DFT results

orthorhombic GaSnON [Pca2<sub>1</sub>] by r²SCAN+rVV10 shifted to the HSE06 gap → index of refraction along a at a wavelength of 589 nm 2.49, refractive index n<sub>b</sub> at 589 nm 2.48, refractive index at 589 nm for light polarized along c 2.49
barytocalcite Ba<sub>0.5</sub>Ca<sub>0.5</sub>CO<sub>3</sub>, S<sub>O</sub> (site 4 of 4), 1 of 24 replaced by CAM-B3LYP (remark: doubtful: the cell isn't fully relaxed) → calculated largest E<sub>g</sub> near the Fermi energy 9.003 eV, calculated E<sub>gap</sub> (HOMO-LUMO) 9.003 eV
monoclinic LaYCoAlO<sub>6</sub> [Pc] by r²SCAN → bulk modulus 202 GPa
tetragonal Ta<sub>2</sub>Co<sub>2</sub>AlSb [I-42d], p-type carriers by r²SCAN with spin–orbit coupling (remark: The undoped crystal's own electrons and holes change the coefficient by 10 μV/K or more up to 10¹⁹ per cm³ at 900 K, and the second set's often at heavier doping and lower temperature too. Those values hang on the gap, and on giving electrons and holes the same relaxation time. HSE06 gives these bands a gap of 1.31 eV) → maximum PF/τ at room temperature 23 ×10¹⁰ W/(m K² s), maximum PF/τ at 600 K 46 ×10¹⁰ W/(m K² s), maximum PF/τ at 900 K 55 ×10¹⁰ W/(m K² s)
tetragonal BaAuSn<sub>3</sub> [I4mm] by r²SCAN → density of states at the Fermi energy 0.23 per eV per atom
Hg2SnGeAs4 [I-4] by r²SCAN → atomic volume 26.9 Å3/atom
tetragonal LaPtGe<sub>3</sub> [I4mm] by MS2 → electronic density of states near the Fermi level (within about 0.2 eV) 0.261 states/eV per atom
orthorhombic lithium tetrahydroxyborate (LiB(OH)<sub>4</sub>) [Pbca] by r²SCAN → B/G 1.61, compressional wave velocity 6.34 km/s, v<sub>t</sub> 3.70 km/s, average sound velocity 4.10 km/s, Debye temperature θ<sub>D</sub> 621 K, minimum phonon thermal conductivity 2.0 W/(m·K)